Calculated properties

| Formula | Symmetry | Case | Functional | Result |
|---|---|---|---|---|
| cadmium iron sulfide CdFe2S4 | P-42_1m, #113 | - | r²SCAN | max. atomic moment 3.48 μ_B; spontaneous magnetization 0.00 T; energy change from FM to the most stable non-FM ordering -378 meV per magnetic atom |
| Fe1 La2 O2 S2 | Ibam, #72 | u: 6.5, double counting: following, kelvin: 600 | PBEsol+DMFT at 600 K with U = 6.5 eV, paramagnetic | calculated paramagnetic-phase band gap from dynamical mean-field theory 0.9 eV; largest long-time local moment (z component, paramagnetic DMFT) 3.7 μ_B; maximum DMFT instantaneous local moment √⟨m_z²⟩ 3.71 μ_B |